When C4H9NO2Se in P-1 (+0.5% uniaxial strain along [010]) is calculated with DD-r2SCANH, the calculated band gap is 6.8 eV. When AgCu2Sn2 in P-6m2 is calculated with DFT-LDA, the lowest optical phonon at the zone centre (negative if imaginary) is -45.83 cm⁻¹. When K2CaPbI6 in Fm-3m is calculated with r2SCAN meta-GGA, the calculated band gap is 3.4 eV. We ran DFT (PBEsol) on Ru4Rh3Co in Pm and found that its volume is 13 Å³ per atom.